r2SCAN run on orthorhombic zirconium monoboride (ZrB) (Pnma) finished: resistivity–mean free path product along the worst axis = 18.1 ×10⁻¹⁶ Ω m²
r2SCAN run on CaIr4In2Sn4 (I-42m) finished: resistivity–mean free path product along the worst axis = 806 ×10⁻¹⁶ Ω m²